| crystal | space group | system | theory | remark | result |
|---|---|---|---|---|---|
| La5CuTi2O7S5 | Pnma, #62 | (100) surface, top layer S, then O, from the bulk band edges | r²SCAN | - | surface electron affinity 3.3 eV |
| Na5InO4 | Pmmn, #59 | (010) surface, slab thickness = 3.8 Å | HISS | - | surface electron affinity 2.1 eV |
| orthorhombic LaGaO3 | Pnma | (011) surface, ending in half a plane of O over half a plane of Ga, half a plane of O and LaO, from the bulk band edges | HSE | - | surface electron affinity 2.2 eV |
| MgZrNi2Bi2 | I-42d, #122 | (110) surface, slab thickness = 10.9 Å | HSE12s | - | surface electron affinity 3.8 eV |
| SrIr2P2 | P3_221, #154 | (10-10) surface, top layer P, then IrP, from the bulk band edges | r²SCAN | - | surface electron affinity 4.2 eV |
| ordered Cd0.5Zn0.5Te | P3m1, #156 | (10-12) surface, top layer a half-occupied layer of Te, then Zn, from the bulk band edges | r2SCAN+rVV10 | - | surface electron affinity 4.6 eV |
| NiRhF6 | R-3, #148 | (0001) surface, top layer a half-occupied layer of Ni, then 3 F, from the bulk band edges | r²SCAN | - | surface electron affinity 8.4 eV |
| β-PtI2 | P21/c | (100) surface, ending in I over Pt, I and I, from the bulk band edges | r2SCAN+rVV10 | - | surface electron affinity 4.4 eV |
| Bi3(TeO6)(BO3) | P6_3, #173 | (10-10) surface, top layer a half-occupied layer of O, then a half-occupied layer of O and O, from the bulk band edges | HSE | - | surface electron affinity 2.5 eV |
| Ba(OH)2·H2O | Pmc2_1, #26 | (110) surface, top layer O (out of OH), then H (out of OH) and BaH, from the bulk band edges | HSE | - | surface electron affinity -0.2 eV |
| GaAlNP | P3m1, #156 | (11-20) surface, slab thickness = 7.0 Å | PBEsol+D3(BJ) | - | surface electron affinity 4.3 eV |
| Ca3Zn2As4 | C2/m, #12 | (010) surface, slab thickness = 6.2 Å | r²SCAN | - | surface electron affinity 3.5 eV |
| Sr2Fe2OSe2F2 | I4/mmm, #139 | (103) surface, top layer FeO, then Se, from the bulk band edges | r²SCAN | - | surface electron affinity 3.6 eV |
| Ca4PNSe | Cmcm | (001) surface, ending in half a plane of Ca over Ca2PNSe, from the bulk band edges | HSE | - | surface electron affinity 0.6 eV |
| ordered Hf0.75Ti0.25S2 | R-3m, #166 | two-dimensional (2D) nanosheet, 1 ML | rVV10 | - | surface electron affinity 5.6 eV |
| RbLiSnCl6 | P312 | (11-20) surface, 9.7 Å film | HSE12 | - | surface electron affinity 4.6 eV |
| CuAlSeS | I2_12_12_1, #24 | (110) surface, top layer CuAlS2, then CuAlSe2, from the bulk band edges | r²SCAN | - | surface electron affinity 3.6 eV |
| Pb4S3Se | Pmmn | (001) surface, 16.8 Å film | MS0 | - | surface electron affinity 3.5 eV |
| LaSeF | P6_3/mmc, #194 | (0001) surface, top layer a half-occupied layer of LaF, then Se, from the bulk band edges | HSE | - | surface electron affinity 2.0 eV |
| LuBiO3 | Pnma, #62 | (010) surface, top layer a half-occupied layer of BiO, then O, from the bulk band edges | HSE | - | surface electron affinity 1.4 eV |
| SbTeCl | - | two-dimensional (2D) nanosheet | r²SCAN | doubtful | electron affinity 3.9 eV |
| MgSnAsP | Cc, #9 | (010) surface, top layer Mg, then SnAsP, from the bulk band edges | r2SCAN+rVV10 | - | surface electron affinity 4.1 eV |
| SrSeO3 | Pnma, #62 | (011) surface, top layer O, then Sr, from the bulk band edges | HSE | - | surface electron affinity 1.5 eV |
| BaSrSi | Pnma, #62 | (100) surface, top layer Ba, then Sr, from the bulk band edges | r²SCAN | The ionisation energy lies outside the usual range, so it may be wrong | surface electron affinity 1.6 eV |